Calculated properties

At the r2SCAN+rVV10 with HSE06 band edges level, F vacancy in BaBiSe2F (P4/nmm) (in the growth that favours it most) (remark: By its imaginary polar vibration the perfect crystal would distort at 0 K, and these numbers are for the undistorted form) shows a defect formation energy of the +1 charge state for EF at the valence band edge of -0.74 eV and a defect formation energy of the 0 charge state for EF at the valence band edge of 0.30 eV.
According to r2SCAN with HSE06 band edges, interstitial Li in brookite TiO2 (Pbca) (in the growth that favours it most) (remark: further charges may be stable) has a defect formation energy of the +1 charge state for EF at the valence band edge of -3.09 eV.
At the r2SCAN with HSE06 band edges level, Ag on Cd's site in AgCd2AlS4 (I-42m) (in the growth that favours it most) (remark: further charges may be stable) shows a defect formation energy of the -1 charge state for EF at the valence band edge of 1.57 eV.
According to r2SCAN with HSE06 band edges, Ho on Cu's site in HoCuS2 (Pnma) (in the growth that favours it most) has a defect formation energy of the +2 charge state for EF at the valence band edge of 0.41 eV, a defect formation energy of the 0 charge state for EF at the valence band edge of 4.73 eV, a defect formation energy of the -1 charge state for EF at the valence band edge of 7.38 eV, a defect formation energy of the -2 charge state for EF at the valence band edge of 10.20 eV and a defect formation energy of the -3 charge state for EF at the valence band edge of 13.53 eV.
At the r2SCAN with HSE06 band edges level, Cu on the Si site (Cu_Si) in Cu8SiSe6 (Pmn21) (in the growth that favours it most) (remark: further charges may be stable; By its imaginary polar vibration the perfect crystal would distort at 0 K, and these numbers are for the undistorted form) shows a defect formation energy of the -2 charge state for EF at the valence band edge of 1.84 eV and a defect formation energy of the -3 charge state for EF at the valence band edge of 3.05 eV.
At the r2SCAN with HSE06 band edges level, a Ti vacancy (V_Ti) in TiSi2O6 (C2/c) (in the growth that favours it most) (remark: further charges may be stable) shows a defect formation energy of the +1 charge state for EF at the valence band edge of 5.96 eV, a defect formation energy of the 0 charge state for EF at the valence band edge of 7.37 eV, a defect formation energy of the -1 charge state for EF at the valence band edge of 8.62 eV, a defect formation energy of the -2 charge state for EF at the valence band edge of 12.22 eV and a defect formation energy of the -3 charge state for EF at the valence band edge of 15.96 eV.
According to r2SCAN with HSE06 band edges, F vacancy in ZnRhF5 (C2/c) (site 4e at 0 0.12 0.25, in the growth that favours it most) has a defect formation energy of the +1 charge state for EF at the valence band edge of 0.46 eV, a defect formation energy of the 0 charge state for EF at the valence band edge of 1.27 eV and a defect formation energy of the -1 charge state for EF at the valence band edge of 3.33 eV.
At the r2SCAN+rVV10 with HSE06 band edges level, Co on Zr's site in ZrS2 (R-3m) (in the growth that favours it most) shows a defect formation energy of the +1 charge state for EF at the valence band edge of 1.91 eV, a defect formation energy of the 0 charge state for EF at the valence band edge of 2.18 eV, a defect formation energy of the -1 charge state for EF at the valence band edge of 2.72 eV and a defect formation energy of the -2 charge state for EF at the valence band edge of 4.13 eV.
According to r2SCAN with HSE06 band edges, the O self-interstitial (O_i) in Al4TiO8 (C2/m) (in the growth that favours it most) has a defect formation energy of the +2 charge state for EF at the valence band edge of 1.08 eV, a defect formation energy of the +1 charge state for EF at the valence band edge of 1.85 eV, a defect formation energy of the 0 charge state for EF at the valence band edge of 3.42 eV, a defect formation energy of the -1 charge state for EF at the valence band edge of 6.13 eV and a defect formation energy of the -2 charge state for EF at the valence band edge of 8.27 eV.
According to r2SCAN+rVV10 with HSE06 band edges, S on O's site in C6H3Cl2OTl (P21/c) (in equilibrium with the phases into which the crystal would decompose) (remark: Its formation energy is below zero at every Fermi level, so either the crystal takes up this defect in bulk, or a competing phase that would limit it isn't listed) has a defect formation energy of the 0 charge state for EF at the valence band edge of -0.23 eV, a defect formation energy of the -1 charge state for EF at the valence band edge of 3.67 eV and a defect formation energy of the -2 charge state for EF at the valence band edge of 8.06 eV.
At the r2SCAN with HSE06 band edges level, a La-on-Sr substitution (La_Sr) in δ′-strontium metasilicate (site 4e at 0.26 0.59 0.34, in the growth that favours it most) (remark: further charges may be stable) shows a defect formation energy of the +1 charge state for EF at the valence band edge of -3.90 eV.
At the r2SCAN with HSE06 band edges level, a Eu-on-Bi substitution (Eu_Bi) in BiCuW2O8 (P-1) (in the growth that favours it most) (remark: further charges may be stable; Its formation energy is below zero at every Fermi level, so either the crystal takes up this defect in bulk, or a competing phase that would limit it isn't listed) shows a defect formation energy of the 0 charge state for EF at the valence band edge of -0.34 eV and a defect formation energy of the -1 charge state for EF at the valence band edge of 0.87 eV.
According to r2SCAN with HSE06 band edges, a Na-on-Ba substitution (Na_Ba) in aragonite-type barium carbonate (in the growth that favours it most) (remark: further charges may be stable) has a defect formation energy of the -1 charge state for EF at the valence band edge of 2.76 eV.
According to r2SCAN with HSE06 band edges, a N vacancy (V_N) in MgTiN2 (R-3m) (in the growth that favours it most) (remark: further charges may be stable; By its imaginary polar vibration the perfect crystal would distort at 0 K, and these numbers are for the undistorted form) has a defect formation energy of the +3 charge state for EF at the valence band edge of -2.62 eV and a defect formation energy of the +2 charge state for EF at the valence band edge of -1.82 eV.
According to r2SCAN with HSE06 band edges, a Sc vacancy (V_Sc) in Y2ScInS6 (R3) (in the growth that favours it most) (remark: further charges may be stable) has a defect formation energy of the +3 charge state for EF at the valence band edge of -0.12 eV, a defect formation energy of the +2 charge state for EF at the valence band edge of 0.64 eV, a defect formation energy of the +1 charge state for EF at the valence band edge of 1.19 eV, a defect formation energy of the -1 charge state for EF at the valence band edge of 3.24 eV and a defect formation energy of the -3 charge state for EF at the valence band edge of 5.92 eV.
At the r2SCAN with HSE06 band edges level, a S-on-N substitution (S_N) in Hf3O3N2 (Cm) (site 2a at 0.62 0 0.69, in the growth that favours it most) shows a defect formation energy of the 0 charge state for EF at the valence band edge of 3.65 eV, a defect formation energy of the -1 charge state for EF at the valence band edge of 7.74 eV, a defect formation energy of the -2 charge state for EF at the valence band edge of 11.36 eV and a defect formation energy of the -3 charge state for EF at the valence band edge of 15.86 eV.
At the r2SCAN+rVV10 with HSE06 band edges level, the Bi self-interstitial (Bi_i) in BiSb3Te6 (Cm) (in the growth that favours it most) (remark: further charges may be stable) shows a defect formation energy of the +3 charge state for EF at the valence band edge of 1.15 eV, a defect formation energy of the +1 charge state for EF at the valence band edge of 2.03 eV and a defect formation energy of the -1 charge state for EF at the valence band edge of 2.93 eV.
According to r2SCAN with HSE06 band edges, a Mg-on-Ga substitution (Mg_Ga) in AgZn2GaO4 (I-42m) (in equilibrium with the phases into which the crystal would decompose) (remark: further charges may be stable) has a defect formation energy of the -1 charge state for EF at the valence band edge of 1.97 eV.
According to r2SCAN with HSE06 band edges, an O-on-As substitution (O_As) in wurtzite aluminum arsenide (P63mc) (in the growth that favours it most) has a defect formation energy of the +1 charge state for EF at the valence band edge of 1.70 eV, a defect formation energy of the 0 charge state for EF at the valence band edge of 3.01 eV, a defect formation energy of the -1 charge state for EF at the valence band edge of 4.42 eV, a defect formation energy of the -2 charge state for EF at the valence band edge of 7.02 eV and a defect formation energy of the -3 charge state for EF at the valence band edge of 9.81 eV.
According to r2SCAN+rVV10 with HSE06 band edges, Hg on Cu's site in stannite Cu2HgSiTe4 (I-42m) (in the growth that favours it most) has a defect formation energy of the +1 charge state for EF at the valence band edge of 0.07 eV and a defect formation energy of the 0 charge state for EF at the valence band edge of 0.91 eV.
According to r2SCAN with HSE06 band edges, a S-on-F substitution (S_F) in orthorhombic barium fluoride (site 4c at 0.47 0.25 0.83, in the growth that favours it most) (remark: further charges may be stable) has a defect formation energy of the 0 charge state for EF at the valence band edge of 2.26 eV and a defect formation energy of the -1 charge state for EF at the valence band edge of 6.63 eV.
According to r2SCAN+rVV10 with HSE06 band edges, a Te-on-As substitution (Te_As) in Ba2SrAs4 (Fdd2) (site 16b at 0.09 0.33 1.0, in the growth that favours it most) has a defect formation energy of the +1 charge state for EF at the valence band edge of 0.37 eV, a defect formation energy of the 0 charge state for EF at the valence band edge of 0.93 eV and a defect formation energy of the -1 charge state for EF at the valence band edge of 1.77 eV.
According to r2SCAN with HSE06 band edges, a N-on-S substitution (N_S) in pyrite-type ruthenium disulfide (in the growth that favours it most) has a defect formation energy of the +1 charge state for EF at the valence band edge of 2.43 eV, a defect formation energy of the 0 charge state for EF at the valence band edge of 3.17 eV and a defect formation energy of the -1 charge state for EF at the valence band edge of 4.13 eV.
At the r2SCAN with HSE06 band edges level, a Dy-on-Y substitution (Dy_Y) in YBiO4 (P2/c) (in equilibrium with the phases into which the crystal would decompose) shows a defect formation energy of the +3 charge state for EF at the valence band edge of -1.91 eV and a defect formation energy of the 0 charge state for EF at the valence band edge of 0.06 eV.
At the r2SCAN with HSE06 band edges level, F on O's site in Hf7ZrO16 (P-1) (site 2i at 0.24 0.95 0.36, in the growth that favours it most) (remark: further charges may be stable) shows a defect formation energy of the +1 charge state for EF at the valence band edge of -4.20 eV.
At the r2SCAN with HSE06 band edges level, a Si-on-N substitution (Si_N) in ZnCN2 (zinc cyanamide) (I-42d) (in equilibrium with the phases into which the crystal would decompose) (remark: further charges may be stable) shows a defect formation energy of the +3 charge state for EF at the valence band edge of 1.86 eV, a defect formation energy of the +2 charge state for EF at the valence band edge of 3.50 eV, a defect formation energy of the +1 charge state for EF at the valence band edge of 4.79 eV, a defect formation energy of the 0 charge state for EF at the valence band edge of 6.65 eV and a defect formation energy of the -1 charge state for EF at the valence band edge of 9.61 eV.
According to r2SCAN with HSE06 band edges, a Mg-on-Sc substitution (Mg_Sc) in Sc2S3 (scandium(III) sulfide) (P-1) (site 2i at 0.33 0.75 0.75, in the growth that favours it most) has a defect formation energy of the +1 charge state for EF at the valence band edge of 1.81 eV, a defect formation energy of the 0 charge state for EF at the valence band edge of 1.37 eV and a defect formation energy of the -1 charge state for EF at the valence band edge of 1.39 eV.
At the r2SCAN with HSE06 band edges level, a F-on-S substitution (F_S) in MgS (magnesium sulfide) (R3m) (site 3a at 0 0 0.53, in the growth that favours it most) shows a defect formation energy of the +1 charge state for EF at the valence band edge of -1.70 eV, a defect formation energy of the 0 charge state for EF at the valence band edge of 2.00 eV and a defect formation energy of the -1 charge state for EF at the valence band edge of 5.99 eV.
According to r2SCAN+rVV10 with HSE06 band edges, an Al-on-Sn substitution (Al_Sn) in Janus SnSeS (in the growth that favours it most) has a defect formation energy of the +1 charge state for EF at the valence band edge of 1.04 eV, a defect formation energy of the 0 charge state for EF at the valence band edge of 1.04 eV and a defect formation energy of the -1 charge state for EF at the valence band edge of 1.72 eV.
According to r2SCAN with HSE06 band edges, a K vacancy (V_K) in K2TeO3 (potassium tellurite) (P-3) (site 1b at 0 0 0.5, in the growth that favours it most) (remark: further charges may be stable) has a defect formation energy of the +1 charge state for EF at the valence band edge of 1.92 eV, a defect formation energy of the 0 charge state for EF at the valence band edge of 1.39 eV and a defect formation energy of the -1 charge state for EF at the valence band edge of 2.86 eV.
At the r2SCAN with HSE06 band edges level, an Al-on-Si substitution (Al_Si) in CaSi(BO3)2 (R-3) (in the growth that favours it most) shows a defect formation energy of the 0 charge state for EF at the valence band edge of 1.00 eV and a defect formation energy of the -1 charge state for EF at the valence band edge of 2.76 eV.
At the r2SCAN+rVV10 with HSE06 band edges level, Mg on the Ag site (Mg_Ag) in AgMg2InSe4 (I-42m) (in the growth that favours it most) shows a defect formation energy of the +1 charge state for EF at the valence band edge of -1.08 eV and a defect formation energy of the 0 charge state for EF at the valence band edge of 1.09 eV.